Calculated properties

dimagnesium tricarbide (Mg2C3) (space group C2/m); r2SCAN + SOC; electrical conductivity per relaxation time σ/τ of the undoped material at 900 K: 9.2e-05 ×10¹⁸ per Ω m s
AgCuGa2Te2Se2 (space group C2); HSE06 + SOC; electrical conductivity per relaxation time σ/τ of the undoped material at 600 K: 8.3e-05 ×10¹⁸ per Ω m s; electrical conductivity per relaxation time σ/τ of the undoped material at 900 K: 0.0052 ×10¹⁸ per Ω m s
BiP5 (space group P21/m); HSE06 + SOC; electrical conductivity per relaxation time σ/τ of the undoped material at room temperature: 7.4 ×10¹⁸ per Ω m s; electrical conductivity per relaxation time σ/τ of the undoped material at 600 K: 11 ×10¹⁸ per Ω m s; electrical conductivity per relaxation time σ/τ of the undoped material at 900 K: 16 ×10¹⁸ per Ω m s
ScZn3P3 (space group P63/mmc); r2SCAN + SOC (remark: The undoped crystal's own electrons and holes change the coefficient by 10 μV/K or more up to 10¹⁹ per cm³ at 600 K and up to 10²⁰ at 900 K, and the second set's often at heavier doping and lower temperature too. Those values hang on the gap, and on giving electrons and holes the same relaxation time. r2SCAN usually makes a gap too narrow); electrical conductivity per relaxation time σ/τ of the undoped material at room temperature: 0.011 ×10¹⁸ per Ω m s; electrical conductivity per relaxation time σ/τ of the undoped material at 600 K: 0.58 ×10¹⁸ per Ω m s; electrical conductivity per relaxation time σ/τ of the undoped material at 900 K: 2.6 ×10¹⁸ per Ω m s
CaSn4Se5 (space group Immm); r2SCAN + SOC (remark: The undoped crystal's own electrons and holes change the coefficient by 10 μV/K or more up to 10¹⁸ per cm³ at 300 K, up to 10¹⁹ at 600 K and up to 10¹⁹ at 900 K, and the second set's often at heavier doping and lower temperature too. Those values hang on the gap, and on giving electrons and holes the same relaxation time. r2SCAN usually makes a gap too narrow. HSE06 gives these bands a gap of 0.23 eV); σ_a/τ (undoped, 300 K): 0.080 ×10¹⁸ per Ω m s; σ_a/τ (undoped, 600 K): 0.85 ×10¹⁸ per Ω m s; σ_a/τ (undoped, 900 K): 2.6 ×10¹⁸ per Ω m s; undoped conductivity σ along lattice vector b divided by scattering time τ at room temperature: 0.21 ×10¹⁸ per Ω m s; undoped conductivity σ along lattice vector b divided by scattering time τ at 600 K: 1.9 ×10¹⁸ per Ω m s; undoped conductivity σ along lattice vector b divided by scattering time τ at 900 K: 5.4 ×10¹⁸ per Ω m s
Li7Ge2 (space group Cmmm); HSE06 + SOC; σ_a/τ (undoped, 300 K): 98 ×10¹⁸ per Ω m s; σ_a/τ (undoped, 600 K): 97 ×10¹⁸ per Ω m s; σ_a/τ (undoped, 900 K): 95 ×10¹⁸ per Ω m s; undoped conductivity σ along lattice vector b divided by scattering time τ at room temperature: 26 ×10¹⁸ per Ω m s; undoped conductivity σ along lattice vector b divided by scattering time τ at 600 K: 26 ×10¹⁸ per Ω m s; undoped conductivity σ along lattice vector b divided by scattering time τ at 900 K: 27 ×10¹⁸ per Ω m s
bromine(I) chloride (BrCl) (space group Cmcm); r2SCAN + SOC; electrical conductivity per relaxation time σ/τ of the undoped material at 900 K: 8.3e-05 ×10¹⁸ per Ω m s
YSeS (space group Immm); HSE06 + SOC; electrical conductivity per relaxation time σ/τ of the undoped material at 600 K: 0.00016 ×10¹⁸ per Ω m s; electrical conductivity per relaxation time σ/τ of the undoped material at 900 K: 0.016 ×10¹⁸ per Ω m s
HfSnS3 (space group Pnma); r2SCAN + SOC (remark: The undoped crystal's own electrons and holes change the coefficient by 10 μV/K or more up to 10¹⁸ per cm³ at 900 K, and the second set's often at heavier doping and lower temperature too. Those values hang on the gap, and on giving electrons and holes the same relaxation time. r2SCAN usually makes a gap too narrow. HSE06 gives these bands a gap of 1.67 eV); σ_a/τ (undoped, 600 K): 2.4e-05 ×10¹⁸ per Ω m s; σ_a/τ (undoped, 900 K): 0.0022 ×10¹⁸ per Ω m s; undoped conductivity σ along lattice vector b divided by scattering time τ at 600 K: 8.2e-05 ×10¹⁸ per Ω m s; undoped conductivity σ along lattice vector b divided by scattering time τ at 900 K: 0.0088 ×10¹⁸ per Ω m s; intrinsic electrical conductivity in the c direction divided by the relaxation time at 600 K: 1.3e-05 ×10¹⁸ per Ω m s; intrinsic electrical conductivity in the c direction divided by the relaxation time at 900 K: 0.0013 ×10¹⁸ per Ω m s
Ba2Ca3Bi4 (space group P21/c); HSE06 + SOC; electrical conductivity per relaxation time σ/τ of the undoped material at room temperature: 0.0042 ×10¹⁸ per Ω m s; electrical conductivity per relaxation time σ/τ of the undoped material at 600 K: 0.27 ×10¹⁸ per Ω m s; electrical conductivity per relaxation time σ/τ of the undoped material at 900 K: 1.3 ×10¹⁸ per Ω m s
Cs2PtC2 (space group P-3m1); r2SCAN + SOC (remark: The undoped crystal's own electrons and holes change the coefficient by 10 μV/K or more up to 10¹⁸ per cm³ at 900 K, and the second set's often at heavier doping and lower temperature too. Those values hang on the gap, and on giving electrons and holes the same relaxation time. r2SCAN usually makes a gap too narrow. HSE06 gives these bands a gap of 1.53 eV); electrical conductivity per relaxation time σ/τ of the undoped material at 600 K: 0.0014 ×10¹⁸ per Ω m s; electrical conductivity per relaxation time σ/τ of the undoped material at 900 K: 0.055 ×10¹⁸ per Ω m s
BPSe4 (space group I-4); r2SCAN + SOC; σ_a/τ (undoped, 900 K): 0.00050 ×10¹⁸ per Ω m s; intrinsic electrical conductivity in the c direction divided by the relaxation time at 900 K: 0.00070 ×10¹⁸ per Ω m s
Ag2HgSiTe2Se2 (space group C2); r2SCAN + SOC (remark: The undoped crystal's own electrons and holes change the coefficient by 10 μV/K or more up to 10¹⁸ per cm³ at 600 K and up to 10¹⁹ at 900 K, and the second set's often at heavier doping and lower temperature too. Those values, of which some even have their sign reversed, hang on the gap, and on giving electrons and holes the same relaxation time. r2SCAN usually makes a gap too narrow. HSE06 gives these bands a gap of 0.88 eV); smallest eigenvalue of the σ/τ tensor at zero doping and 300 K: 5.8e-05 ×10¹⁸ per Ω m s; smallest eigenvalue of the σ/τ tensor at zero doping and 600 K: 0.025 ×10¹⁸ per Ω m s; smallest eigenvalue of the σ/τ tensor at zero doping and 900 K: 0.24 ×10¹⁸ per Ω m s
niobium oxydiiodide (NbOI2) (space group C2); HSE06 + SOC; electrical conductivity per relaxation time σ/τ of the undoped material at 900 K: 0.00058 ×10¹⁸ per Ω m s
Ca4Ni3C5 (space group C2/m); HSE06 + SOC; smallest eigenvalue of the σ/τ tensor at zero doping and 300 K: 18 ×10¹⁸ per Ω m s; smallest eigenvalue of the σ/τ tensor at zero doping and 600 K: 18 ×10¹⁸ per Ω m s; smallest eigenvalue of the σ/τ tensor at zero doping and 900 K: 19 ×10¹⁸ per Ω m s
SrCuScSe2S (space group Cmcm); r2SCAN + SOC (remark: The undoped crystal's own electrons and holes change the coefficient by 10 μV/K or more up to 10¹⁸ per cm³ at 900 K, and the second set's often at heavier doping and lower temperature too. Those values hang on the gap, and on giving electrons and holes the same relaxation time. r2SCAN usually makes a gap too narrow. HSE06 gives these bands a gap of 1.57 eV); σ_a/τ (undoped, 600 K): 0.00068 ×10¹⁸ per Ω m s; σ_a/τ (undoped, 900 K): 0.028 ×10¹⁸ per Ω m s; undoped conductivity σ along lattice vector b divided by scattering time τ at 600 K: 0.00025 ×10¹⁸ per Ω m s; undoped conductivity σ along lattice vector b divided by scattering time τ at 900 K: 0.010 ×10¹⁸ per Ω m s; intrinsic electrical conductivity in the c direction divided by the relaxation time at 600 K: 0.00022 ×10¹⁸ per Ω m s; intrinsic electrical conductivity in the c direction divided by the relaxation time at 900 K: 0.0093 ×10¹⁸ per Ω m s
W3MoTe2Se6 (space group P-6m2); r2SCAN + SOC (remark: The undoped crystal's own electrons and holes change the coefficient by 10 μV/K or more up to 10¹⁸ per cm³ at 600 K and up to 10¹⁹ at 900 K, and the second set's often at heavier doping and lower temperature too. Those values, of which some even have their sign reversed, hang on the gap, and on giving electrons and holes the same relaxation time. r2SCAN usually makes a gap too narrow. HSE06 gives these bands a gap of 1.08 eV); electrical conductivity per relaxation time σ/τ of the undoped material at 600 K: 0.0061 ×10¹⁸ per Ω m s; electrical conductivity per relaxation time σ/τ of the undoped material at 900 K: 0.14 ×10¹⁸ per Ω m s
half-Heusler LiAlSi; r2SCAN + SOC (remark: The undoped crystal's own electrons and holes change the coefficient by 10 μV/K or more up to 10¹⁹ per cm³ at 600 K and up to 10²⁰ at 900 K, and the second set's often at heavier doping and lower temperature too. Those values hang on the gap, and on giving electrons and holes the same relaxation time. r2SCAN usually makes a gap too narrow. HSE06 gives these bands a gap of 0.47 eV); electrical conductivity per relaxation time σ/τ of the undoped material at room temperature: 0.010 ×10¹⁸ per Ω m s; electrical conductivity per relaxation time σ/τ of the undoped material at 600 K: 0.55 ×10¹⁸ per Ω m s; electrical conductivity per relaxation time σ/τ of the undoped material at 900 K: 2.6 ×10¹⁸ per Ω m s
Zr2Ru3Sb2 (space group R3m); HSE06 + SOC; electrical conductivity per relaxation time σ/τ of the undoped material at 900 K: 0.025 ×10¹⁸ per Ω m s
SrGa2Te4 (space group Cccm); r2SCAN + SOC (remark: The undoped crystal's own electrons and holes change the coefficient by 10 μV/K or more up to 10¹⁸ per cm³ at 600 K and up to 10¹⁹ at 900 K, and the second set's often at heavier doping and lower temperature too. Those values, of which some even have their sign reversed, hang on the gap, and on giving electrons and holes the same relaxation time. r2SCAN usually makes a gap too narrow. HSE06 gives these bands a gap of 0.85 eV); intrinsic electrical conductivity in the c direction divided by the relaxation time at room temperature: 4.4e-05 ×10¹⁸ per Ω m s; intrinsic electrical conductivity in the c direction divided by the relaxation time at 600 K: 0.022 ×10¹⁸ per Ω m s; intrinsic electrical conductivity in the c direction divided by the relaxation time at 900 K: 0.23 ×10¹⁸ per Ω m s
DyCuPb (space group P63mc); r2SCAN + SOC (remark: The undoped crystal's own electrons and holes change the coefficient by 10 μV/K or more up to 10²⁰ per cm³ at 300 K, up to 10²⁰ at 600 K and up to 10²¹ at 900 K, and the second set's often at heavier doping and lower temperature too. Those values, of which some even have their sign reversed, hang on the overlap, and on giving electrons and holes the same relaxation time. r2SCAN can close a real gap. In the DFT code and without spin-orbit coupling, HSE06 gives these bands no gap); electrical conductivity per relaxation time σ/τ of the undoped material at room temperature: 72 ×10¹⁸ per Ω m s; electrical conductivity per relaxation time σ/τ of the undoped material at 600 K: 72 ×10¹⁸ per Ω m s; electrical conductivity per relaxation time σ/τ of the undoped material at 900 K: 73 ×10¹⁸ per Ω m s
wurtzite cadmium(II) selenide (space group P63mc); r2SCAN + SOC (remark: The undoped crystal's own electrons and holes change the coefficient by 10 μV/K or more up to 10¹⁸ per cm³ at 900 K, and the second set's often at heavier doping and lower temperature too. Those values hang on the gap, and on giving electrons and holes the same relaxation time. r2SCAN usually makes a gap too narrow. HSE06 gives these bands a gap of 1.45 eV); σ_a/τ (undoped, 600 K): 0.00018 ×10¹⁸ per Ω m s; σ_a/τ (undoped, 900 K): 0.0093 ×10¹⁸ per Ω m s; intrinsic electrical conductivity in the c direction divided by the relaxation time at 600 K: 0.00019 ×10¹⁸ per Ω m s; intrinsic electrical conductivity in the c direction divided by the relaxation time at 900 K: 0.0099 ×10¹⁸ per Ω m s
trizirconium tetranitride (Zr3N4) (space group Fd-3m); HSE06 + SOC; electrical conductivity per relaxation time σ/τ of the undoped material at 900 K: 0.00082 ×10¹⁸ per Ω m s
BaYCuTe2S (space group Cmcm); r2SCAN + SOC (remark: The undoped crystal's own electrons and holes change the coefficient by 10 μV/K or more up to 10¹⁹ per cm³ at 900 K, and the second set's often at heavier doping and lower temperature too. Those values hang on the gap, and on giving electrons and holes the same relaxation time. r2SCAN usually makes a gap too narrow. HSE06 gives these bands a gap of 1.06 eV); σ_a/τ (undoped, 600 K): 0.0073 ×10¹⁸ per Ω m s; σ_a/τ (undoped, 900 K): 0.13 ×10¹⁸ per Ω m s; undoped conductivity σ along lattice vector b divided by scattering time τ at 600 K: 0.0037 ×10¹⁸ per Ω m s; undoped conductivity σ along lattice vector b divided by scattering time τ at 900 K: 0.065 ×10¹⁸ per Ω m s; intrinsic electrical conductivity in the c direction divided by the relaxation time at 600 K: 0.0021 ×10¹⁸ per Ω m s; intrinsic electrical conductivity in the c direction divided by the relaxation time at 900 K: 0.036 ×10¹⁸ per Ω m s